crystal	symmetry	case	functional	remark	result
P6/mmm LaZn5(10-10) on Fm-3m CaO(100), fit 2	-	-	r2SCAN+rVV10 with HSE06 band edges	this method failed a lab check: a barrier's change between two metals on one substrate	barrier height Φ_Bn 1.97 eV; barrier height Φ_Bp 3.34 eV
Zn2MoO4(SeO3)	P21	-	r2SCAN meta-GGA	-	wavenumber of the highest-lying longitudinal polar phonon 962 cm^-1
Mg₂AsN₃	#36	(100) slab	r2SCAN meta-GGA	-	surface semilocal ionization energy 4.56 eV; surface electron affinity (semilocal DFT) 1.30 eV
ScZr₅P₆	#12	-	r2SCAN meta-GGA	-	Sc 3d orbital occupancy per atom 1.9; E_F-referenced center of mass of the occupied Sc 3d partial DOS -3.38 eV; Zr 4d orbital occupancy per atom 3.1; P 3p orbital occupancy per atom 3.9; E_F-referenced center of mass of the occupied P 3p partial DOS -4.03 eV